Calculated properties

[LDA] ordered Ge0.5Sn0.5S0.5Se0.5 (space group P4/mmm): volume of the conventional unit cell = 88.81 Å³, number of atoms in the cell = 4
[r2SCAN] KLiS (space group P4/nmm): volume of the conventional unit cell (Z = 2) = 129.1 Å³
[r2SCAN] Sr2VH2O2 (space group I4/mmm): conventional cell volume = 205.4 Å³, number of atoms in the cell = 14, volume per atom = 14.67 Å³
[r2SCAN] Li3SbO4 (lithium orthoantimonate) (space group I4/mmm): conventional cell volume (16 atoms) = 145.1 Å³